First-principles data

Crystal	Space group	Case	Functional	Remark	Result	experiment
K2PbNi(NO2)6	Fm-3	(110) surface, ending in O over 2 O, 2 N, O and 2 O, from the bulk band edges	r2SCAN+U	-	surface electron affinity 4.9 eV	-
CrPd3Pt4	#139	-	r2SCAN+SOC	-	spin-only saturation magnetization μ₀M_s 0.32 T	-
SrCoRhO6	#1	-	r2SCAN+U shifted to the HSE06 gap	-	refractive index at 589 nm for light polarized at 17° to a 3.02; principal refractive index at 589 nm (axis inclined 19° to c) 3.17; refractive index at 589 nm in a direction 37° from the b axis 4.01	-
MgAg3Zn8	#156	-	r2SCAN	-	bare Drude plasma energy 5.74 eV; minimum principal-axis bare plasma energy ħω_p,min 5.14 eV; position of the lowest plasmon resonance 10.78 eV; quasi-static Q_LSPR (−ε_1/ε_2) at 633 nm 0.31; total solar absorptance of an opaque surface 29 %; luminous transmittance of a 10 nm thick film 11 %	-
LuNiSi3	#65	-	HSE06	-	characteristic Debye temperature Θ 493 K	-
In6PAs5	#21	-	r2SCAN+D3(BJ)	-	directional harmonic mean hole mass ⟨1/m_h*⟩⁻¹ 0.059 m_e	-
rhombohedral lanthanum nickel manganite	-	-	r2SCAN+U	-	in-plane (ab) hole effective mass 0.92 m_e; hole mass parallel to the c-axis 0.95 m_e	-
NiMnTeO6	#102	-	r2SCAN+U	-	N_v at 300 K 2.2e+20 cm⁻³; VB1–VB2 splitting in the spin channel of the VBM 0.00 eV; E_VBM − E_VBM(opposite spin) 0.15 eV	-
Ca3SeS2	#164	Cl at the S position	HSE06	-	charge-state transition level (0/+1) referenced to the VBM 3.06 eV; charge-state transition level (0/+1) under the CBM 0.05 eV	-
scheelite-type calcium molybdate	-	biaxially strained by -0.8% in the (100) plane	SevenNet-0 (machine-learned potential)	-	strain energy per atom 0.633 meV/atom; mean in-plane stress (negative in compression) -0.936 GPa	-
calcium metavanadate	#12	native Ca interstitial	r2SCAN with HSE06 band edges	further charges may be stable	number of unpaired electrons in the +2 charge state 0.00; number of unpaired electrons in the +1 charge state 1	-
La2C2O	#15	-	r2SCAN	-	modulus of rigidity 27.5 GPa; Young's modulus 73.3 GPa; negative ratio of transverse to axial strain 0.34; density ρ 5.53 g/cm³; bulk modulus of elasticity 61.5 GPa; Ranganathan–Ostoja-Starzewski anisotropy index 2.0	-
β-tantalum oxynitride	#14	-	DD-r2SCANH with spin-orbit coupling	-	calculated E_g 3.2 eV	band gap = 2.5 eV (approximate value)
platinum monoboride	#139	[110]–[001] shear strain: +1.8%	r2SCAN	-	density of electronic states g(E) within roughly 0.2 eV on either side of the Fermi level 0.092 states/eV per atom; strain energy per atom 0.837 meV/atom; tangential stress 1.086 GPa	-
CsNpSe2F	P21/m	-	r2SCAN+rVV10	-	magnetization M 0.0 Bohr magnetons per atom	-
Pd2Pt4Sn	#1	-	r2SCAN	-	mean Pd Bader volume 14.7 Å³; mean Pt Bader volume 16.8 Å³; mean Sn Bader volume 13.7 Å³	-
Ca3Ga2Sn2	Immm	-	r2SCAN	-	Re ε_r at 633 nm wavelength 14; imaginary relative permittivity (2nk) at 633 nm 16	-
yttrium orthosilicate (100)	#14	-	r2SCAN	about 0.6 eV more on a face of like energy	surface semilocal ionization energy 6.17 eV; surface semilocal EA 0.76 eV	-
TlNp2Br8	P-1	-	r2SCAN+U	-	minimum neptunium–bromine bond distance d_min 2.86 Å; minimum thallium–bromine bond distance d_min 3.38 Å	-
Rb7N12Cl	#148	-	r2SCAN	-	volume 21 Å³/atom	-
Ca2IrAl3	#166	-	r2SCAN	-	volume-normalised absorption cross-section of a small spherical particle in water over 400–700 nm 24 μm²/μm³; volume-normalised absorption cross-section of a small spherical particle in water over 700–1350 nm 5.4 μm²/μm³	-
La3CuGeS7	#173	Mg at the Cu position	HSE06	-	charge-state transition level (−1/+1) referenced to the VBM 2.52 eV; charge-state transition level (−1/+1) under the CBM 0.19 eV	-
BiSnBS4	#4	In at the Sn position, at the chemical potential limit most favorable to the defect	r2SCAN+rVV10 with HSE06 band edges	further charges may be stable	E_form at the VBM (q = +1) 0.04 eV; E_form at the VBM (q = -1) 1.96 eV	-
P63mc CdS(11-20) on R-3m BaSiF6(10-10)	-	-	r2SCAN+rVV10	-	work of interfacial separation 0.39 J/m^2; d_min (film–substrate) 2.52 Å; interfacial dipole shift 0.44 eV	-